DFT results

According to r2SCAN meta-GGA, YTa$_{3}$N$_{6}$ (I4/mmm) has a ΔE$_{f}$ of -1.2 eV per atom.